Calculated properties

With r2SCAN+rVV10, we obtain for Ca₂YSe₃ [Immm] a bulk modulus K of 64 GPa.